Calculated properties

We ran rigid-ion Morse (force field) on LiNbO3-type ZnGeO3 (11-20) (R3c) (10.1 Å thick film) (remark: doubtful: the cell isn't fully relaxed) and found that its surface energy γ is 1.91 J/m2.
We ran PBE on hexagonal ZrHfN2 (11-20) (P-6m2) (4.7 Å thick film) (remark: doubtful: it includes the strain energy of another functional's geometry) and found that its surface energy γ is 2.57 J/m2.
When orthorhombic W2Ta (0 1 0) (Fmmm) (9.2 Å thick film) is calculated with PBE, the surface energy γ is 2.97 J/m2.
When CsCl-type AlOs (2 1 1) is calculated with r2SCAN, the surface energy γ is 2.71 J/m2.
We ran LDA on the (100) surface of Sc4O3Se2S (C2) (8.8 Å film) (remark: doubtful: it includes the strain energy of another functional's geometry) and found that its surface energy γ is 0.45 J/m2.
When monoclinic Pt2GeSi (0 1 0) (P21/m) (3.7 Å thick film) is calculated with PBEsol, the surface energy γ is 1.15 J/m2.
When Cr3Si-type PtTi3 (1 0 0) is calculated with r²SCAN+rVV10, the surface energy γ is 2.50 J/m2.
When cubic PbAuCa (1 1 1) (F-43m) is calculated with r2SCAN, the surface energy γ is 0.72 J/m2.
We ran PET-OMAD-S (machine-learned potential) on the (010) surface of orthorhombic MgSiN2 (Pna21) (13.0 Å film) and found that its surface energy γ is 2.08 J/m2.
We ran r2SCAN on cubic SnZrPt2 (1 1 0) (Fm-3m) (remark: perhaps lowered by a distortion) and found that its surface energy γ is 1.12 J/m2.
When tetragonal Y2AsSe (1 1 0) (P4/mmm) is calculated with r²SCAN+rVV10, the surface energy γ is 0.83 J/m2.
When the (100) surface of TiW4 (C2/m) (12.8 Å film) is calculated with PW91, the surface energy γ is 3.46 J/m2.
When tetragonal Th3Si2 (2 0 1) (P4/mbm) is calculated with r2SCAN, the surface energy γ is 1.31 J/m2.
When the (001) surface of FeB-type TiSi (Pnma) (10.0 Å film) is calculated with AM05 (remark: doubtful: it includes the strain energy of another functional's geometry), the surface energy γ is 2.77 J/m2.
When cubic InAc3 (1 1 1) (Pm-3m) is calculated with r²SCAN+rVV10, the surface energy γ is 0.80 J/m2.
When tetragonal La3BaSb2 (0 0 1) (P4/nmm) is calculated with PBE, the surface energy γ is 0.22 J/m2.